Calculated properties

Cd2MnS3 (P63mc) | HISS (remark: not the ground state) | cell volume V: 291.6 Å³ | number of formula units Z: 2
Ru11Ni (Pmm2) | RPBE | conventional cell volume: 165.4 Å³ | number of atoms in the cell: 12
CdCs2S2O6 (R-3m) | DFT (LDA) | unit-cell volume (hexagonal axes): 551.1 Å³ | number of atoms in the cell: 33
D022 Al3Ti | DFT-PBEsol | cell volume (8 atoms): 124.5 Å³ | volume per atom: 15.57 Å³
RePrGdB2 (Pnma) | PBE+U | volume of the unit cell: 395.6 Å³ | number of atoms in the cell: 20
zinc-blende CdTe (F-43m) | MACE-MPA-0 (machine-learned potential) | conventional cell volume (8 atoms): 294.6 Å³
RhNbF8 (C2/m) | r²SCAN+rVV10 | unit-cell volume: 246.0 Å³ | number of formula units Z: 2
NaAc2OsSe6 (Fm-3m) | DFT-PBEsol | volume of the conventional unit cell: 989.1 Å³ | number of formula units Z: 4
Mn4ScAs2 (P4_2/mnm) | DFT-r2SCAN | volume of the conventional unit cell: 216.0 Å³ | number of atoms in the cell: 14
Ru2Ni8PrLa (Pmmm) | DFT-r2SCAN | unit-cell volume: 178.2 Å³ | number of formula units Z: 1
Cu2InAlO4 (C2/m) | MACE-MPA-0 (machine-learned potential) | unit cell volume: 196.9 Å³ | number of atoms in the cell: 16
CuBa2O2Cl (P6_3mc) | r²SCAN+rVV10 | volume of the unit cell: 296.4 Å³ | number of atoms in the cell: 12 | volume per atom: 24.70 Å³